Calculated properties

BEEF-vdW predicts that InZr2Hf [P4/mmm] has a unit cell volume of 89.16 Å³, a number of atoms in the cell of 4 and a volume per atom of 22.29 Å³.
PBE gives CsTeSeO6 [Imma] a cell volume of 533.5 Å³ and a number of formula units Z of 4.
r²SCAN+rVV10 gives Mo2LiS4F [P-3m1] a volume of the unit cell of 257.3 Å³ and a number of formula units Z of 2.
r2SCAN gives SrLiH2Br [P4mm] a conventional cell volume (5 atoms) of 97.25 Å³.
PBEsol gives ZnGaAlS2O2 [C2] a unit cell volume (Z = 2) of 227.2 Å³ and a volume per atom of 16.23 Å³.
PBE+D3(BJ) gives In2GaAs3 [Imm2] a volume of the unit cell (12 atoms) of 318.9 Å³.
r2SCAN predicts that HfHgCuLiO4 [P2/c] has a unit-cell volume of 212.3 Å³ and a number of formula units Z of 2.
HSE06 predicts that AlB3N3As [R3m] has a unit cell volume (hexagonal axes) of 212.6 Å³ and a number of atoms in the cell of 24.
PBEsol predicts that Pd3Mo [I4/mmm] has a volume of the unit cell (Z = 2) of 116.2 Å³.
WC predicts that InAu [P63/mmc] has a unit cell volume of 89.29 Å³, a number of formula units Z of 2 and a volume per atom of 22.32 Å³.
revTPSS predicts that InB2P2Sb [P3m1] has a cell volume V (Z = 1) of 108.7 Å³.
r²SCAN+U predicts that V2LiBr6 [Fdd2] has a unit-cell volume (72 atoms) of 1914 Å³.
HSE06+D3 gives diindium pentatelluride (In2Te5) [C2/c] a cell volume of 2694 Å³ and a number of formula units Z of 12.
r2SCAN gives Y4GeS3 [R-3m] a unit-cell volume (hexagonal axes) of 537.1 Å³ and a number of atoms in the cell of 24.
r2SCAN predicts that MoCa3N3 [Cmcm] has a cell volume (28 atoms) of 456.7 Å³.
r2SCAN predicts that AlCoFeB2 [Amm2] has a cell volume V of 89.50 Å³, a number of formula units Z of 2 and a volume per atom of 8.950 Å³.
SevenNet-0 (machine-learned potential) predicts that Cu2Ag4Sc2B [I4/mmm] has a unit cell volume (Z = 2) of 286.3 Å³ and a volume per atom of 15.91 Å³.
SCAN+rVV10 predicts that ordered MgSe0.5Te0.5 [I-42d] has a volume of the unit cell (16 atoms) of 470.0 Å³ and a volume per atom of 29.38 Å³.
PET-MAD-S 1.6 (machine-learned potential) gives C15 LaMg2 [Fd-3m] a unit cell volume (Z = 8) of 671.9 Å³ and a volume per atom of 28.00 Å³.
SCAN+rVV10 predicts that InHgTeI [P3m1] has a unit-cell volume (Z = 1) of 145.6 Å³.
r2SCAN gives Al3Ti4 [P6/mmm] a unit cell volume (7 atoms) of 113.2 Å³.
r²SCAN+rVV10 predicts that CrHgF8 [P-1] has a conventional cell volume (10 atoms) of 130.4 Å³.
MS-B86bl gives HgAuSc4C2 [P-6m2] a volume of the conventional unit cell (8 atoms) of 140.9 Å³.
r²SCAN+rVV10 predicts that Ba12CoHf10TaO36 [R3m] has a volume of the unit cell (hexagonal axes) of 2596 Å³ and a number of formula units Z of 3.
r2SCAN gives CdLu3N [Pm-3m] a volume of the unit cell (5 atoms) of 101.8 Å³.
r2SCAN gives SrAuAs [P63/mmc] a volume of the conventional unit cell (6 atoms) of 148.9 Å³.
GAM gives TaCsF3 [Pm-3m] a unit-cell volume of 88.86 Å³ and a number of formula units Z of 1.
r²SCAN+rVV10 gives AlHgS2 [P-1] a unit cell volume (16 atoms) of 382.9 Å³.
PBEsol predicts that Cu2Sr4N [I4/mmm] has a unit cell volume (14 atoms) of 396.2 Å³ and a volume per atom of 28.30 Å³.
PBE predicts that lithium hydride (LiH) [Fm-3m] has a unit-cell volume (Z = 4) of 63.88 Å³.
BEEF-vdW gives Au4Al3Ca [P4/mmm] a conventional cell volume (Z = 1) of 149.8 Å³.
HSE06 predicts that trilithium nitride (Li3N) [Pm-3n] has a unit-cell volume (8 atoms) of 62.00 Å³ and a volume per atom of 7.750 Å³.